We ran PET-OMat-S+D3(BJ) (machine-learned potential) on delafossite CuGaO2 (biaxially strained by +1% in the (10-10) plane) and found that its elastic strain energy is 2.536 meV/atom and its average in-plane stress (tensile positive) is 3.596 GPa.
When CoRuSn4 (I422) is calculated with r2SCAN meta-GGA, the shear modulus is 65.3 GPa, the modulus of elasticity in tension is 164 GPa, the Poisson coefficient is 0.26, the crystal density is 9.19 g cm⁻³, the bulk modulus of elasticity is 113 GPa and the universal anisotropy is 0.17.
We ran r2SCAN+rVV10 on Be3Al2C3 (P6_3/mmc) and found that its E_f is -0.17 eV per atom.
When the neutral He interstitial in Al2TaNbO8 (Cm) (36-atom host supercell, chemical potentials taken from the elemental phases) is calculated with r2SCAN+rVV10 (remark: doubtful: it includes the strain energy of another functional's geometry), the E_f is 0.12 eV.
When La2RhGa10 (I4/mmm) is calculated with r2SCAN meta-GGA, the Poisson coefficient is 0.32, the crystal density is 7.11 g cm⁻³ and the bulk modulus of elasticity is 82.2 GPa.
When Cu3AsSe2S2 (C2) (temperature: 300) is calculated with HSE06 hybrid DFT, the κph at room temperature along the most thermally conductive direction, from the BTE at the HSE06 level is 3.13 W/m·K, the isotropic average of κl at room temperature in the absence of isotopic disorder (HSE06 Boltzmann transport calculation) is 2.83 W/m·K, the fraction of the scattering of heat-carrying phonons arising from four-phonon (4ph) processes in an HSE06 Boltzmann transport calculation at room temperature is 13.0 %, the thermal-conductivity-weighted median phonon mean free path at room temperature from HSE06 BTE calculations is 87.8 nm, the a-axis lattice thermal conductivity at room temperature (BTE, HSE06) is 3.13 W/m·K and the κL along b at room temperature (BTE, HSE06) is 2.45 W/m·K.
We ran r2SCAN+rVV10 on Ba6Bi2AsN (P2_1/c) and found that its average volume per atom is 38.9 Å3/atom.
When BaCa2S3 (P-3m1) is calculated with r2SCAN+rVV10, the E_f is -2.43 eV per atom.
When YSiHBrF3 (Cmcm) is calculated with r2SCAN with independent particles and HSE06's gap, at 589 nm, the optical birefringence at λ = 589 nm (provided ħω is below the direct bandgap) is 0.330 and the refractive index at 589 nm (for photon energies below the direct gap) is 1.71.
When Mg2SnS4 (P4_122) is calculated with r2SCAN+U, scaled to measurement, the Eem(Mn²⁺) from r²SCAN+U is 2.12 eV.
When fcc La (Fm-3m) is calculated with DFT (PBEsol), the a is 5.151 angstrom, the crystal density is 6.750 g cm⁻³, the average nearest-neighbour interatomic distance is 3.642 angstrom and the average distance d_avg from La to the 12 nearest atoms is 3.642 angstrom. Experimentally, it has a = 5.296 Å (β, fcc) and a density of 6.19 g/cm³ (ccp, 298 K).
We ran r2SCAN meta-GGA on PdPtSb (Pnma) and found that its palladium 4d occupation number per atom is 9.4, its band center ε_4d − EF of occupied Pd states is -2.95 eV, its platinum 5d occupation number per atom is 9.1, its band center ε_5d − EF of occupied Pt states is -3.59 eV, its antimony 5s occupation number per atom is 1.6 and its band center ε_5s − EF of occupied Sb states is -10.23 eV.
When Ni3Co2Cu (P-3m1) (using the Ti3Co2Cu cell parameters) is calculated with PBEsol+SOC, the DOS within ~0.2 eV of EF is 2.191 states/eV per atom, the maximum atom-resolved spin moment is 1.974 Bohr magnetons and the largest orbital moment magnitude on any atom is 0.161 Bohr magnetons.
We ran HSE06+D3(BJ) on 1T-VSe2 (P-3m1) (biaxially strained by +1.6% in the (0001) plane) and found that its average volume per atom is 19.3 Å3/atom.
We ran r2SCAN+U+rVV10 on Ag3FeBr6 (P2_1) and found that its energy above the ground-state hull is 50 meV/atom and its crystal density is 5.20 g cm⁻³.
When a Mg dopant on a Cu site in chalcopyrite CuBSe2 (I-42d) is calculated with r2SCAN with HSE06 band edges, the E_ZPL (hole capture, initial charge 0) is 2.24 eV, the reorganisation energy λ for hole capture by a centre of charge 0 is 0.52 eV, the mean phonon energy of the q → q + 1 hole-capture transition with q = 0 is 27 meV, the lower-bound estimate of the Huang–Rhys parameter S for hole trapping in charge state 0 is 19.4 and the photoluminescence peak energy for radiative recombination of a valence-band hole with the defect in charge state 0 is 1.72 eV.